Calculated properties

formula & method & valence band offset (film relative to the substrate) [eV] & conduction band offset (film relative to the substrate) [eV] \\
\hline
Pb$_{2}$O$_{3}$(10$\bar{1}$) (P2$_{1}$/c)/MgO(100) (Fm$\bar{3}$m) & r2SCAN+rVV10 with HSE06 band edges & 0.14 & -4.57 \\